Calculated properties

We ran PET-MAD-S 1.6 (machine-learned potential) on CdSiN2 (space group I-42d) and found that its lowest zone-center optical phonon frequency (negative if imaginary) is 125.9 1/cm.

When CaScIrO6 (space group P-31c) (at 600 K) is calculated with DFT-r2SCAN, the median mean free path of heat-carrying phonons is 14 nm, the median speed of heat-carrying phonons is 2.5 km/s and the τ_median of heat-conducting phonons is 5.1 ps.

When beta-Na2S2 (space group P63/mmc) is calculated with r²SCAN+SOC, the ratio of a-axis electrical conductivity to relaxation time at 900 K without doping is 0.00034 ×10¹⁸ per Ω m s and the ratio of c-axis electrical conductivity to relaxation time at 900 K without doping is 0.00080 ×10¹⁸ per Ω m s.

When the (0 1 0) surface of YWN3 (space group Pmc21) (5.9 Å film) is calculated with PET-OMAD-S+D3(BJ) (machine-learned potential), the surface energy σ is 1.54 J m-2.

We ran DFT-r2SCAN on PuRu2Si2 (space group I4/mmm) and found that its E_form is -0.83 eV/atom.

We ran r²SCAN+D3(BJ) on 1T-HfSe2 (space group P-3m1) (-1% uniaxial strain along [0001]) and found that its lowest zone-center optical phonon frequency (negative if imaginary) is 107.2 1/cm, its lattice thermal conductivity at room temperature, averaged over x, y and z is 9.211 W/(m·K), its 300 K lattice thermal conductivity (LTC) transverse to the c axis is 12.44 W/(m·K), its c-axis lattice thermal conductivity at room temperature is 2.761 W/(m·K) and its mean phonon thermal conductivity κ_ph at room temperature, excluding phonon-isotope scattering is 9.313 W/(m·K).

We ran r²SCANh on CaO2 (space group C2/c) (-1.5% biaxial strain in the (001) plane) and found that its calculated minimum direct band gap is 4.687 eV.

When Ba2RhSb (space group Amm2) is calculated with r²SCAN+rVV10, the CIE 1976 lightness is 72, the CIELAB a* is -1, the yellowness (b*) is 8 and the C* is 8.

We ran PET-OMat-S (machine-learned potential) on HfIr6Sn (space group P4/mmm) and found that its E_form is -0.40 eV/atom.

We ran r²SCAN+rVV10 with HSE06 band edges on K(110) on ZrO2(−111) (baddeleyite structure) and found that its Schottky barrier to the conduction band is 0.417 eV.

When holes in majindeite (Mg2Mo3O8) is calculated with HSE06+SOC (remark: The holes are so heavy that they may hop rather than move in bands, which the calculation assumes), the maximum PF/τ at room temperature is 7.9 ×10¹⁰ W/(m K² s), the maximum PF/τ at 600 K is 6.7 ×10¹⁰ W/(m K² s) and the maximum PF/τ at 900 K is 5.3 ×10¹⁰ W/(m K² s).

We ran DFT-HSE06 on NbVO4 (space group Pbcn) and found that its calculated electronic band gap is 1.89 eV.

When Ta2WMn (space group Fm-3m) is calculated with DFT-r2SCAN, the volume per atom is 15.7 Å^3/atom.

When P21/c MoO2(100) on P-4m2 CdZnTe2(100) [zincblende (110)] is calculated with r²SCAN+rVV10 with HSE06 band edges (remark: this method failed a lab check: a barrier's change between two metals on one substrate), the Schottky barrier to the conduction band is 0.508 eV and the Schottky barrier to the valence band is 1.02 eV.

We ran DFT-r2SCAN on CaHgSn (space group P63/mmc) and found that its number of electrons in occupied 5d states per Hg atom is 9.9, its occupied Hg 5d band center relative to the Fermi level is -8.19 eV, its number of electrons in occupied 5s states per Sn atom is 1.7, its occupied Sn 5s band center relative to the Fermi level is -7.73 eV, its number of electrons in occupied 5p states per Sn atom is 4.1 and its occupied Sn 5p band center relative to the Fermi level is -2.37 eV.

When the I41/amd BaCu2O2 (001)/Pnma Sb2S3 (101) heterointerface, lattice match 2 is calculated with r²SCAN+rVV10 with HSE06 band edges, the valence band lineup (film measured from the substrate) is 0.569 eV and the conduction band lineup (film measured from the substrate) is 1.37 eV.

We ran DFT-r2SCAN on In2P2S2Te5Se (space group P1) (+1% uniaxial strain along [010], other dimensions held) (remark: without LO-TO splitting) and found that its highest optical phonon frequency at Γ is 518 1/cm.

When ZrMn2Ga5 (space group I4/mmm) is calculated with DFT-r2SCAN, the number of electrons in occupied 4d states per Zr atom is 3.4, the occupied Zr 4d band center relative to the Fermi level is -2.64 eV, the number of electrons in occupied 3d states per Mn atom is 5.8, the occupied Mn 3d band center relative to the Fermi level is -2.61 eV, the number of electrons in occupied 4s states per Ga atom is 1.1 and the occupied Ga 4s band center relative to the Fermi level is -7.03 eV.

We ran DFT-HSE06 on VOF3 (space group P21/c) and found that its calculated minimum direct band gap is 4.55 eV and its calculated E_g^SOC is 4.47 eV.

When CaMgIn2 (space group P4/mmm) is calculated with DFT-r2SCAN, the D(E_F) is 0.46 per eV per atom.

We ran DFT-r2SCAN on HfTi2InN (space group P4/mmm) and found that its B_0 is 156 GPa.

We ran r²SCAN shifted to the HSE06 gap on Eu4Mg3H14 (space group P-62m) and found that its calculated energy difference ΔE (absorption onset minus band gap) is 0.00 eV, its energy at which direct absorption first reaches 10 per micrometre is 2.25 eV, its α_dir(589 nm) is 0.00 per μm and its theoretical maximum power conversion efficiency of a 0.5 μm thick solar cell from direct absorption is 18.5 %.

When holes in LiB2N2H11 (space group P21/c) is calculated with HSE06+SOC, the maximum PF/τ at room temperature is 18 ×10¹⁰ W/(m K² s), the maximum PF/τ at 600 K is 31 ×10¹⁰ W/(m K² s) and the maximum PF/τ at 900 K is 36 ×10¹⁰ W/(m K² s).

When R-3m LiPb (10-11) covered by P63mc MoN (10-10) is calculated with r²SCAN+rVV10, the shortest interatomic distance across the interface is 1.97 angstrom.

We ran r²SCAN with HSE06 band edges on aluminum at the germanium position (Al_Ge) in post-perovskite MgGeO3 (remark: further charges may be stable) and found that its zero-phonon line (ZPL) for electron capture at q = 0 is 3.31 eV, its relaxation energy E_rel (electron capture, initial charge 0) is 1.47 eV, its average phonon energy ⟨ħω⟩ for electron trapping at a defect of charge 0 is 69 meV, its lower limit of the Huang-Rhys parameter for electron capture at q = 0 is 21.4, its classical CC-diagram barrier to nonradiative electron trapping by a defect of charge 0 is 0.58 eV and its luminescence peak if a centre of charge 0 captures an electron radiatively is 1.84 eV.

When Sr3CaS4 (space group P4/mmm) (at 300 K) is calculated with r²SCAN+rVV10, the phonon frequency at which cumulative κ_lat reaches 50% of the total is 65 1/cm and the phonon frequency at which cumulative κ_lat reaches 90% of the total is 131 1/cm.

When C5H4AgN5O4 (space group P21/c) is calculated with r²SCAN+rVV10, the number of electrons in occupied 4d states per Ag atom is 9.8, the silver 4d band centre (filled states only, valence band top at zero) is -1.93 eV, the number of electrons in occupied 2p states per C atom is 2.3, the carbon 2p band centre (filled states only, valence band top at zero) is -6.29 eV, the number of electrons in occupied 2p states per O atom is 4.5 and the oxygen 2p band centre (filled states only, valence band top at zero) is -4.40 eV.

When Ge6Se2Te3S (space group C2) is calculated with DFT-r2SCAN, the volume per atom is 25.5 Å^3/atom.

When BaCdB2O5 (space group C2) is calculated with DFT-r2SCAN, the formation energy relative to the convex hull is 26 meV atom⁻¹, the energy of cohesion is 5.81 eV/atom and the mass density is 4.69 g cm⁻³.

We ran r²SCAN+rVV10 on R-3 CrBr3(0001) on P63/mmc BN(0001) and found that its ideal work of separation (W_sep) is 0.27 J m-2, its shortest interatomic distance across the interface is 3.46 angstrom and its potential step due to the interface dipole is 0.17 eV.

When Ag6AuBi (space group P4/mmm) is calculated with DFT-r2SCAN, the number of electrons in occupied 4d states per Ag atom is 9.9, the occupied Ag 4d band center relative to the Fermi level is -4.76 eV, the number of electrons in occupied 5d states per Au atom is 9.8, the occupied Au 5d band center relative to the Fermi level is -4.28 eV, the number of electrons in occupied 6s states per Bi atom is 1.9 and the occupied Bi 6s band center relative to the Fermi level is -11.13 eV.

When wolframite-type ScTaO4 (space group P2/c) (+2.4% uniaxial strain along [010], other dimensions held) is calculated with G0W0+BSE, the binding energy E_bind of the lowest momentum-direct exciton is 0.687 eV, the E_opt (first bright exciton) is 5.849 eV and the real part of the complex refractive index at 589 nm with excitonic effects is 2.199.